Calculated properties

r²SCAN gives Al2SbBi in I-42d a unit-cell volume of 492.8 Å³ and a number of atoms in the cell of 16.
PBE gives LiCo6P4 in P-6m2 a unit cell volume of 123.0 Å³, a number of formula units Z of 1 and a volume per atom of 11.18 Å³.
PBEsol gives Hf3Zr3CoIn2 in P-62m a volume of the conventional unit cell (Z = 1) of 183.8 Å³.
LDA predicts that C18H18Br2N2O2 in P-1 has a volume of the unit cell (Z = 1) of 387.5 Å³.
SevenNet-0 (machine-learned potential) predicts that MgAuZn2 in P4/mmm has a volume of the unit cell of 65.78 Å³, a number of atoms in the cell of 4 and a volume per atom of 16.45 Å³.
PBEsol predicts that Ca4ZnO5 in I4 has a unit cell volume (Z = 2) of 256.5 Å³ and a volume per atom of 12.83 Å³.
rev-vdW-DF2 gives B3N2P in Fmm2 a unit cell volume (Z = 4) of 274.6 Å³.
r²SCAN gives Li24CoNb7O32 in Cm a conventional cell volume (128 atoms) of 1171 Å³ and a volume per atom of 9.150 Å³.
rigid-ion Morse (force field) predicts that ZnO in F-43m has a unit-cell volume of 93.25 Å³ and a number of formula units Z of 4.
PET-MAD-S 1.6 (machine-learned potential) gives BaSrGa2 in C2 a volume of the unit cell (32 atoms) of 1168 Å³.
WC predicts that TiMoPtCu in Pmmm has a volume of the unit cell (Z = 1) of 56.96 Å³ and a volume per atom of 14.24 Å³.
LDA predicts that CaSc2Pd3 in P4/mmm has a unit cell volume (6 atoms) of 108.2 Å³.